Calculated properties

* KRhSe2 [R-3m, rhombohedral]: r2SCAN+rVV10 volume of the unit cell (hexagonal axes) 269.5 Å³, number of atoms in the cell 12